Computed values

Calculations on La$_8$Pd$_5$Au (I-4) with r2SCAN yield a cell volume per atom of 28 Å³ per atom.
Calculations on PNO (Cc) with HSE06 yield a unit-cell edge length a of 6.619 Å, a b-axis length of 6.626 Å, a c-axis lattice parameter of 4.634 Å, a density of 2.642 g cm⁻³, an average distance from each atom to its closest neighbor of 1.563 Å and a lattice angle β of the conventional cell of 131.0 deg.
Calculations on Ba2BiSbO6 (R-3) (+2% biaxial strain in the (0001) plane) with DD-RSH-CAM yield a calculated lowest direct bandgap of 4.810 eV.
With r2SCAN, we obtain for ordered ZnS$_{0.6}$Te$_{0.4}$ (C2) (uniaxial strain ∥ [010]: -3%) a ΔE vs. the undeformed cell of 3.269 meV atom⁻¹ and a stress along the uniaxial loading direction (positive for tension) of -1.473 GPa.
With HSE06, we obtain for InGaAl2N3Sb (Pm) a calculated band gap of 0.0 eV.
Calculations on alpha-Sr2VO4 (I4/mmm) with r2SCAN+U yield a magnetic moment per atom of 0.0 Bohr magnetons per atom.
Calculations on CaMnSn (P4/nmm) with r2SCAN yield an ab-plane hole mass of 0.31 mₑ and a m$_h$* (∥ c) of 9.1 mₑ.
Calculations on zinc iodate (P2$_1$) with r2SCAN yield a largest linear electro-optic coefficient of 9.04 pm/V, a largest product of the cubed refractive index and the Pockels coefficient of 65.4 pm/V and a largest electro-optic n³r normalised to the permittivity along the field of 8.80 pm/V.
With r2SCAN+rVV10, we obtain for BaSiP$_2$ (C2/c) a second-order elastic constant C$_{46}$ of 0.6 GPa.
Calculations on MgCuGa$_5$ (P4/mmm) with r2SCAN yield a small-sphere absorption in water over the 400–700 nm range of 5.9 μm²/μm³ and a small-sphere absorption in water over the 700–1350 nm range of 1.7 μm²/μm³.
Calculations on a (010) slab of K$_2$HgSeTe (P2$_1$/m) (9.1 Å thin film) with HSE06 yield a CBM depth below vacuum of 2.5 eV.
Calculations on CsYbO$_2$ (R-3m) with PBEsol (remark: 4f levels left out) yield a calculated band gap of 2.4 eV.
Calculations on Ca$_3$IrO$_6$ (R-3) (at T = 300 K) with r2SCAN yield a κ$_L$ along a in a single 100 nm grain of 4.5 W/mK, a lattice thermal conductivity κ$_L$ of an individual 100 nm crystallite along the b axis of 4.5 W/mK and a κ$_L$ along c in a single 100 nm grain of 4.0 W/mK.
With r2SCAN, we obtain for strontium zinc niobate (P-3m1) a second-order elastic constant C$_{11}$ of 260 GPa, a second-order elastic constant C$_{12}$ of 110 GPa, a second-order elastic constant C$_{13}$ of 101 GPa, a second-order elastic constant C$_{33}$ of 274 GPa, a second-order elastic constant C$_{44}$ of 55.7 GPa and a second-order elastic constant C$_{14}$ of 15.8 GPa.
With r2SCAN, we obtain for InMoO$_3$ (Cm) a magnetic moment per atom of 0.0 Bohr magnetons per atom.
With r2SCAN, we obtain for BaAu$_3$Ga (I4mm) a maximum ρλ over the transport axes of 25.7 ×10⁻¹⁶ Ω m².